Calculated properties

Na₂LiAlI₄ (space group I4/mmm); WC; conventional cell volume (16 atoms): 505.1 Å³